| Compound | Symmetry | Theory | Result |
|---|---|---|---|
| T′-CuNd₂O₄ | I4/mmm, tetragonal | DFT-PBE | unit cell volume (Z = 2) 186.9 Å³ |
| IrSrLiH₆ | F4̄3m, cubic | DFT (LDA) | conventional cell volume 368.7 Å³; number of formula units Z 4 |
| MnP-type PdGe | - | DFT-PBEsol | unit-cell volume 126.5 Å³; number of formula units Z 4 |
| AlRuRe | P4mm, tetragonal | DFT-r2SCAN | unit cell volume (Z = 2) 82.98 Å³ |
| Pb₂Rb₂KCl₈ | P1̄, triclinic | DFT-r2SCAN | unit cell volume (Z = 1) 544.8 Å³; volume per atom 41.91 Å³ |
| normal spinel TiMg₂O₄ | - | SCAN+rVV10 | cell volume 580.8 Å³; number of atoms in the cell 56 |
| 1T-TiSSe | P3m1, trigonal | r2SCAN+D3(BJ) | unit cell volume 61.25 Å³; number of atoms in the cell 3 |
| BeTi₂B₃ | Pmm2, orthorhombic | DFT-r2SCAN | unit cell volume 54.42 Å³; number of formula units Z 1 |
| 2H-Ag | - | DFT-PBEsol | volume of the conventional unit cell 33.39 Å³; number of atoms in the cell 2 |
| CuO | P42/mmc | MACE-MPA-0 (machine-learned potential) | unit cell volume 44.76 Å³; number of formula units Z 2; volume per atom 11.19 Å³ |
| W2GeSi3 | P21/m | DFT-PBEsol | unit cell volume (12 atoms) 164.9 Å³; volume per atom 13.74 Å³ |
| hexagonal close-packed Ir | - | RPBE | volume of the unit cell 29.38 Å³; number of atoms in the cell 2 |
| double perovskite TaAlSr₂O₆ | - | revTPSS | conventional cell volume 477.2 Å³; number of atoms in the cell 40 |
| ThBaBr₆ | C2/m, monoclinic | r2SCAN+rVV10 | unit cell volume 1078 Å³; number of atoms in the cell 32 |
| chalcopyrite-ordered Ga₂SbAs | - | r2SCAN+rVV10 | volume of the conventional unit cell 405.0 Å³; number of atoms in the cell 16 |
| eitelite Na₂MgC₂O₆ | - | vdW-DF-cx | unit cell volume (hexagonal axes, 33 atoms) 349.8 Å³ |
| Sn₂ZnAu₂Cu₂Ni₂Ba | P6̄m2, hexagonal | DFT-r2SCAN | cell volume V 546.0 Å³; number of atoms in the cell 30 |
| Re₂Sc | P6₃/mmc, hexagonal | MACE-MPA-0 (machine-learned potential) | unit cell volume (Z = 4) 209.4 Å³; volume per atom 17.45 Å³ |
| AlPt₂Dy | P6₃/mmc, hexagonal | DFT-r2SCAN | unit cell volume (Z = 2) 148.0 Å³ |
| Cu₄OI₂ | I4̄2m, tetragonal | r2SCAN+rVV10 | unit cell volume 3160 Å³; number of formula units Z 22 |
| Tm2Ni3B6 | Cmmm | DFT-r2SCAN | volume of the unit cell (Z = 2) 223.7 Å³ |
| Tc₂N | P6₃/mmc, hexagonal | DFT-PBEsol | unit-cell volume 65.76 Å³; number of atoms in the cell 6 |
| Sr2MgAl3 | Cm | DFT (LDA) | volume of the conventional unit cell (Z = 2) 302.8 Å³; volume per atom 25.24 Å³ |
| MnScN2 | P-3m1 | DFT-r2SCAN | volume of the unit cell 39.52 Å³; number of formula units Z 1; volume per atom 9.880 Å³ |